DFT results

1. Sc3SbSe2 in Immm, at 0.5 GPa: HSE lowest optical phonon frequency at Γ (imaginary shown as negative) 71.66 1/cm